Calculated properties

According to r²SCAN+U, CsFeBP3O11 (Pnma, no. 62) has an energy above the convex hull of 11 meV atom⁻¹ and a theoretical density of 3.32 g/cm3. As measured, CsFeBP3O11 (phase not stated) has a density of 3.434 g/cm³ (orthorhombic, calculated from X-ray cell).